| compound | space group | method | result |
|---|---|---|---|
| CaMoO4 | I4_1/a, tetragonal | DFT (LDA) | unit cell volume (24 atoms) 291.7 Å³ |
| RbBaBiF6 | Cc, monoclinic | r2SCAN+U | unit cell volume (36 atoms) 672.5 Å³ |
| In2AlAs2Sb | I-4m2, tetragonal | DFT-PBEsol | unit cell volume (12 atoms) 338.9 Å³ |
| CsKPb2F6 | P4/mmm, tetragonal | DFT-PBE | unit cell volume 231.8 Å³; number of formula units Z 1 |